{"compound": "TaPd5Al", "space_group": "P4/mmm", "method": "r2SCAN meta-GGA", "K_0 [GPa]": 183}
{"compound": "triclinic C₁₄H₁₂MnN₂O₄S", "space_group": "P1̄, no. 2", "method": "r2SCAN+rVV10", "K_0 [GPa]": 17}
{"compound": "RbMg4Sn3", "space_group": "P4/mmm", "method": "r2SCAN meta-GGA", "K_0 [GPa]": 38}
{"compound": "tetragonal ZnCaSiTe₄", "space_group": "I4̄, no. 82", "method": "AM05", "K_0 [GPa]": 18}
{"compound": "trigonal Ga₃CoLu₂", "space_group": "P3̄m1, no. 164", "method": "r2SCAN meta-GGA", "K_0 [GPa]": 96}
{"compound": "LaCuOSe", "space_group": "P4/nmm", "method": "r2SCAN meta-GGA", "K_0 [GPa]": 83}
{"compound": "Mn2Fe2Co", "space_group": "Fmmm", "method": "DFT (PBEsol)", "K_0 [GPa]": 232}
{"compound": "Ag7Hf6F31", "space_group": "R-3", "method": "r2SCAN meta-GGA", "K_0 [GPa]": 92}
{"compound": "orthorhombic NiCoZr₆", "space_group": "Amm2, no. 38", "method": "r2SCAN meta-GGA", "K_0 [GPa]": 108}
{"compound": "tetragonal Ir₂Hf₂Ca", "space_group": "I4/mmm, no. 139", "method": "r2SCAN meta-GGA", "K_0 [GPa]": 130}
{"compound": "tetragonal MoW₃", "space_group": "P4/mmm, no. 123", "method": "r2SCAN meta-GGA", "K_0 [GPa]": 309}
{"compound": "monoclinic BaNbO₁₆I₅", "space_group": "Cc, no. 9", "method": "r2SCAN meta-GGA", "K_0 [GPa]": 32}